Simulation summary

According to r2SCAN linear response, mean field, KLaRu$_{2}$O$_{6}$ in R32 (transition: Curie) has a mean-field Curie temperature from linear-response theory of 736 K. According to r2SCAN linear response, mean field, Ba₂CrRuO₆ in R-3m (transition: Curie) has a mean-field Curie temperature from linear-response theory of 922 K. According to r2SCAN+U linear response, Cs$_{3}$Co$_{2}$O$_{5}$ in C2/m (transition: Curie) has a mean-field Curie temperature from linear-response theory of 926 K, a Weiss constant θ from linear-response J$_{ij}$ of -811 K and a width of the magnon spectrum calculated by linear response of 152 meV. According to PBE+U linear response, mean field, AgMn2O4 in P2/m (transition: Curie) has a mean-field Curie temperature from linear-response theory of 264 K.